{"compound": "orthorhombic inverse perovskite Sr3SiO", "system": "Si vacancy", "method": "r2SCAN+rVV10 with HSE06 band edges", "remark": "further charges may be stable", "charge-state transition level (2+/+) referenced to the VBM [eV]": 0.69, "charge-state transition level (2+/+) under the CBM [eV]": 0.02, "charge-state transition level (+/0) referenced to the VBM [eV]": 0.70, "charge-state transition level (+/0) under the CBM [eV]": 0.01}
{"compound": "wurtzite AlN", "space_group": "P63mc", "system": "O on N's site next to Zn on Al's site", "method": "r²SCAN", "remark": "at or just beyond a band edge in HSE06", "charge-state transition level (0/2−) referenced to the VBM [eV]": 5.03}
{"compound": "hexagonal Li2O2", "space_group": "P63/mmc", "system": "N incorporated on the O sublattice", "method": "r2SCAN with HSE06 band edges", "charge-state transition level (+/0) referenced to the VBM [eV]": 1.09, "charge-state transition level (+/0) under the CBM [eV]": 3.34, "charge-state transition level (0/−) referenced to the VBM [eV]": 3.13, "charge-state transition level (0/−) under the CBM [eV]": 1.31}
{"compound": "Mg2CdO3", "space_group": "P-3m1", "system": "interstitial Mg", "method": "HSE06", "remark": "further charges may be stable", "charge-state transition level (2+/+) referenced to the VBM [eV]": 2.62, "charge-state transition level (2+/+) under the CBM [eV]": 1.03, "charge-state transition level (+/0) referenced to the VBM [eV]": 3.21, "charge-state transition level (+/0) under the CBM [eV]": 0.44}
{"compound": "Cu2HgSiTe2Se2", "space_group": "C2", "system": "N incorporated on the Te sublattice", "method": "HSE06", "charge-state transition level (0/−) referenced to the VBM [eV]": 0.02, "charge-state transition level (0/−) under the CBM [eV]": 0.81}
{"compound": "α-CaAlF5", "system": "interstitial H atom", "method": "HSE06", "charge-state transition level (+/−) referenced to the VBM [eV]": 6.57, "charge-state transition level (+/−) under the CBM [eV]": 3.07}
{"compound": "inverse spinel MgGa2O4", "space_group": "Imma", "system": "N incorporated on the O sublattice, crystallographic site 8i, (x, y, z) = (0.24, 0.25, 0.0)", "method": "r2SCAN with HSE06 band edges", "charge-state transition level (+/0) referenced to the VBM [eV]": 1.27, "charge-state transition level (+/0) under the CBM [eV]": 3.28, "charge-state transition level (0/−) referenced to the VBM [eV]": 2.52, "charge-state transition level (0/−) under the CBM [eV]": 2.03}
{"compound": "non-crystalline O0.6Sr0.2Ti0.2", "system": "interstitial C atom, avg. over sites", "method": "r²SCAN", "remark": "the same calculation in HSE06 failed its lab check; a learned potential made the glass", "charge-state transition level (2−/3−) referenced to the VBM [eV]": 3.72, "charge-state transition level (3−/4−) referenced to the VBM [eV]": 3.48, "charge-state transition level (4+/2+) referenced to the VBM [eV]": 1.93, "charge-state transition level (2+/0) referenced to the VBM [eV]": 2.74, "charge-state transition level (+/−) referenced to the VBM [eV]": 2.74, "charge-state transition level (0/2−) referenced to the VBM [eV]": 3.02}
{"compound": "AcSF", "space_group": "P4/nmm", "system": "native Ac interstitial", "method": "r2SCAN with HSE06 band edges", "remark": "further charges may be stable", "charge-state transition level (3+/2+) referenced to the VBM [eV]": 2.59, "charge-state transition level (3+/2+) under the CBM [eV]": 0.33}
{"compound": "K3Ge(OH)S3·H2O", "space_group": "P-1", "system": "S on Ge's site", "method": "r2SCAN with HSE06 band edges", "remark": "further charges may be stable", "charge-state transition level (2+/0) referenced to the VBM [eV]": 1.54, "charge-state transition level (2+/0) under the CBM [eV]": 2.74, "charge-state transition level (0/2−) referenced to the VBM [eV]": 2.83, "charge-state transition level (0/2−) under the CBM [eV]": 1.44}
{"compound": "WN2", "space_group": "Fd-3m", "system": "interstitial H atom", "method": "r2SCAN with HSE06 band edges", "charge-state transition level (+/0) referenced to the VBM [eV]": 1.37, "charge-state transition level (+/0) under the CBM [eV]": 0.00}
{"compound": "MgZn3Se4", "space_group": "P-43m", "system": "Li incorporated on the Mg sublattice", "method": "r2SCAN with HSE06 band edges", "remark": "further charges may be stable", "charge-state transition level (0/−) referenced to the VBM [eV]": 0.43, "charge-state transition level (0/−) under the CBM [eV]": 2.20}
{"compound": "Nb2Pd3Se8", "space_group": "Pbam", "system": "Se vacancy, site multiplicity 4, Wyckoff letter h, frac. coords 0.07 0.38 0.5", "method": "r2SCAN with HSE06 band edges", "charge-state transition level (+/0) referenced to the VBM [eV]": 0.32, "charge-state transition level (+/0) under the CBM [eV]": 0.69}
{"compound": "bromellite (BeO)", "system": "beryllium divacancy", "method": "PBE0", "remark": "v_Be–v_Be(+2) can rearrange into a lower defect; v_Be–v_Be(+1) can rearrange into a lower defect; the host may rearrange around v_Be–v_Be(+1); v_Be–v_Be can rearrange into a lower defect", "charge-state transition level (2+/+) referenced to the VBM [eV]": 0.56}
{"compound": "Ag2ScInO4", "space_group": "P-3m1", "system": "In antisite on the Ag site", "method": "r2SCAN with HSE06 band edges", "remark": "further charges may be stable", "charge-state transition level (2+/+) referenced to the VBM [eV]": 1.07, "charge-state transition level (2+/+) under the CBM [eV]": 1.11, "charge-state transition level (+/0) referenced to the VBM [eV]": 1.45, "charge-state transition level (+/0) under the CBM [eV]": 0.73}
{"compound": "low-temperature Ag7PS6 argyrodite", "system": "interstitial H atom", "method": "HSE06", "charge-state transition level (+/−) referenced to the VBM [eV]": 1.55, "charge-state transition level (+/−) under the CBM [eV]": 0.42}